NbPd2Zn3 [P4/mmm] was studied in r2SCAN, where its wavelength (dip in reflectance) equals 470 nm and its reflectance (dip in reflectance) equals 47 %. La₂PI₂ [P3̄m1] was studied in r²SCAN+rVV10, where its wavelength (dip in reflectance) equals 580 nm and its reflectance (dip in reflectance) equals 14 %.